First-principles data

CaMn₄O₈ (R3̄m, rhombohedral) by hybrid DFT (HSE06) => largest sphere-integrated Mn moment magnitude 4.13 μB
SrCaNI (P6₃mc, hexagonal) by DFT (r2SCAN) => lowest zone-center optical phonon frequency (negative if imaginary) 48.92 cm⁻¹, one-third of the trace of the high-frequency dielectric tensor 5.105, polarization-averaged long-wavelength refractive index 2.259, birefringence (ne − no) 0.005
orthorhombic Cu₂CdGeSe₄, Se vacancy (V_Se), 4b site (0.23, 0.85, 0.86), under growth conditions most favorable to the defect by r2SCAN with HSE06 band edges (remark: further charges may be stable) => E_form at the VBM (q = 0) 1.61 eV
Cu₃TaTe₂S₂ (Cmm2, orthorhombic) by DFT (r2SCAN) => vibrational free energy at 50 K 30 meV per atom, vibrational free energy at 100 K 25 meV per atom, vibrational free energy at 200 K 4 meV per atom, vibrational free energy at 298 K -28 meV per atom, vibrational free energy at 600 K -169 meV per atom, vibrational free energy at 1000 K -416 meV per atom
K₂TlUBr₈ (P2/m, monoclinic) by r2SCAN+U => me* (DOS) 3.9 m₀, conduction-band effective DOS at 300 K 1.9e+20 per cm³, energy offset of the next same-spin conduction band 0.87 eV, mh* 2.9 m₀, valence-band density-of-states effective mass 3.7 m₀, effective density of states in the valence band at 300 K 1.8e+20 per cm³
C₂H₈N₆NiS₂ (P2₁/c, monoclinic) by r2SCAN+rVV10 shifted to the HSE06 gap => static refractive index n(0) 1.89, high-frequency dielectric constant ε∞ 3.59, refractive index at a wavelength of 589 nm 1.94, double refraction at long wavelengths 0.265, 589 nm birefringence 0.288, Abbe value 29
Cu₄Au₅Ge (P4/mmm, tetragonal) by DFT (r2SCAN) => Re εr at 633 nm wavelength -14, imaginary permittivity ε″ at 633 nm 12
YCo₂Si₂ (I4/mmm, tetragonal) by DFT (r2SCAN) => calculated VBM–CBM gap 0.00 eV
Ba₂Bi₂O₂S₃ (C2/m, monoclinic), electrons in the conduction band by HSE06 with spin–orbit coupling => thermopower at 900 K for a doping level of 1e+18 cm⁻³ -680 μV/K, thermopower at 900 K for a doping level of 1e+19 cm⁻³ -481 μV/K, thermopower at 900 K for a doping level of 1e+20 cm⁻³ -282 μV/K, thermopower at 900 K for a doping level of 1e+21 cm⁻³ -76 μV/K
PbGeTeO₆ (P6̄c2, hexagonal) by hybrid DFT (HSE06) => calculated Eg (direct) 3.931 eV
CaAg₄ZnIn₂ (R3̄m, rhombohedral) by DFT (r2SCAN) => wavelength of the dip in reflectivity 510 nm, reflectivity at the dip 65 %
Au2Hg2Sc2TeS5 (P1) by r2SCAN+SOC => volume 25.8 Å3/atom
Sr2OTe (P4/nmm) by r2SCAN+rVV10 => vibrational free energy at 50 K 30 meV per atom, vibrational free energy at 100 K 25 meV per atom, vibrational free energy at 200 K 3 meV per atom, vibrational free energy at 298 K -30 meV per atom, vibrational free energy at 600 K -173 meV per atom, vibrational free energy at 1000 K -422 meV per atom
ErBi₂O₄Br (P4/mmm, tetragonal) by DFT (r2SCAN) => mean onsite force constant of the erbium atoms 184 N/m, mean onsite force constant of the bismuth atoms 221 N/m, mean onsite force constant of the oxygen atoms 160 N/m, mean onsite force constant of the bromine atoms 37 N/m
Sc₃SnTe₂ (C2/m, monoclinic) by r2SCAN+rVV10 => Fermi-level DOS projected onto Sc 3d orbitals (per eV per Sc atom) 0.64, Fermi-level DOS projected onto Sn 5s orbitals (per eV per Sn atom) 0.003, Fermi-level DOS projected onto Sn 5p orbitals (per eV per Sn atom) 0.089, Fermi-level DOS projected onto Te 5s orbitals (per eV per Te atom) 0.003, Fermi-level DOS projected onto Te 5p orbitals (per eV per Te atom) 0.052
KMnGa₂(PO₄)₃·2H₂O (C2/c, monoclinic) by r2SCAN+U => ΔE_hull 0.0 meV per atom, calculated density 3.17 g cm⁻³
tetragonal NbRu(101)/cubic ZnS(110) interface by r2SCAN+rVV10 with HSE06 band edges (remark: this method failed a lab check: a barrier's change between two metals on one substrate) => electron injection barrier 0.88 eV, hole injection barrier 2.52 eV
Co₄B₆O₁₃ (I4̄3m, cubic), substitutional F on the O site (F_O) (4-fold site), 1/26 substitution by DFT (r2SCAN) (remark: not the ground state) => total spin magnetic moment of the cell 23 μB, maximum site-projected spin moment 2.535 μB
AgSc2AsSe2 (I-4m2), +3% uniaxial strain along [100], other dimensions held by DFT (r2SCAN) => static k value 10.2
Ta₄FeIr₃ (I4/mmm, tetragonal) by DFT (r2SCAN) => lowest zone-center optical phonon frequency (negative if imaginary) 87.62 cm⁻¹
ScSbSe₃ (R3m, rhombohedral), substitutional Te on the Sb site (Te_Sb), under the most favorable growth conditions for the defect by r2SCAN+rVV10 with HSE06 band edges (remark: further charges may be stable) => formation energy for EF in the middle of the band gap -0.15 eV
PbInGaF₆ (P312, trigonal) by DFT (r2SCAN) => average Pb Bader charge 1.61 e, average In Bader charge 0.98 e, average Ga Bader charge 2.18 e, average F Bader charge -0.79 e
Nb₅MnIr₄ (P4/mmm, tetragonal) by PET-OMat-S (machine-learned potential) => volume 15.9 Å3/atom
amorphous Se₃₉Te₂₉Ge₂₂Sb₁₀ by r2SCAN+rVV10 (remark: a learned potential made the glass) => specific heat capacity in the harmonic approximation at 100 K 0.192 kJ/(kg K), specific heat capacity in the harmonic approximation at 150 K 0.222 kJ/(kg K), specific heat capacity in the harmonic approximation at 200 K 0.237 kJ/(kg K), specific heat capacity in the harmonic approximation at 250 K 0.245 kJ/(kg K), specific heat capacity in the harmonic approximation at 300 K 0.249 kJ/(kg K), specific heat capacity in the harmonic approximation at 400 K 0.254 kJ/(kg K)
C₂₀H₂₀Cu₅N₆O₁₄ (P1̄, triclinic) by r2SCAN+rVV10 => formation energy -0.43 eV per atom
K₄ThO₄ (C2/m, monoclinic) by DFT (r2SCAN) => calculated density 4.00 g cm⁻³, formation energy ΔEcp relative to the most competing phases 25 meV per atom, cohesive energy 4.54 eV per atom
Pd₃Cu₂In₂ (C2/m, monoclinic) by DFT (r2SCAN) => σ_abs/V for a small spherical nanoparticle in water at λ = 400–700 nm 29 μm²/μm³, σ_abs/V for a small spherical nanoparticle in water at λ = 700–1350 nm 3.9 μm²/μm³
Ba₄PdZn₃ (Pmm2, orthorhombic) by DFT (r2SCAN) => Drude plasma energy 2.6 eV, rms electron speed at EF 0.32 ×10⁶ m/s, sum of the spin-up and spin-down DOS at the Fermi energy 0.88 per eV per atom, λe-ph 0.72, λtr 0.74, phonon energy at which the cumulative transport electron-phonon coupling reaches half its total 5.8 meV
monolayer SnSe2 on CoSi2(110) by r2SCAN+rVV10 (remark: the sheet didn't stay whole) => unrelaxed W_sep 3.431 J/m2, equilibrium interlayer distance deq 1.935 Å, contact work function 5.038 eV, vacuum level shift on adding the 2D layer 0.370 eV
YPS₄ (I4₁/acd, tetragonal), Y self-interstitial (Yᵢ) by hybrid DFT (HSE06) => trap level Et − Ev (3+/+) 1.87 eV, trap depth Ec − Et (3+/+) 1.34 eV
CuSiAsS (R3m, rhombohedral), electrons in the conduction band by r2SCAN with spin–orbit coupling (remark: The undoped crystal's own electrons and holes change the coefficient by 10 μV/K or more up to 10¹⁹ per cm³ at 600 K and up to 10¹⁹ at 900 K, and the second set's often at heavier doping and lower temperature too. Those values hang on the gap, and on giving electrons and holes the same relaxation time. r2SCAN usually makes a gap too narrow. HSE06 gives these bands a gap of 0.99 eV) => maximum PF/τ at 300 K 16 ×10¹⁰ W/(m K² s), maximum PF/τ at 600 K 58 ×10¹⁰ W/(m K² s), maximum PF/τ at 900 K 110 ×10¹⁰ W/(m K² s)
AgPdAuF₆ (P4₂nm, tetragonal) by r2SCAN with spin–orbit coupling (remark: The undoped crystal's own electrons and holes change the coefficient by 10 μV/K or more up to 10¹⁸ per cm³ at 300 K, up to 10²⁰ at 600 K and up to 10²¹ at 900 K, and the second set's often at heavier doping and lower temperature too. Those values, of which some even have their sign reversed, hang on the gap, and on giving electrons and holes the same relaxation time. r2SCAN usually makes a gap too narrow. HSE06 gives these bands a gap of 1.04 eV; The holes are so heavy that they may hop rather than move in bands, which the calculation assumes) => undoped electrical conductivity over relaxation time along the a axis at 300 K 0.0011 ×10¹⁸ per Ω m s, undoped electrical conductivity over relaxation time along the a axis at 600 K 0.26 ×10¹⁸ per Ω m s, undoped electrical conductivity over relaxation time along the a axis at 900 K 1.7 ×10¹⁸ per Ω m s, undoped electrical conductivity over relaxation time along the c axis at 300 K 0.00017 ×10¹⁸ per Ω m s, undoped electrical conductivity over relaxation time along the c axis at 600 K 0.024 ×10¹⁸ per Ω m s, undoped electrical conductivity over relaxation time along the c axis at 900 K 0.13 ×10¹⁸ per Ω m s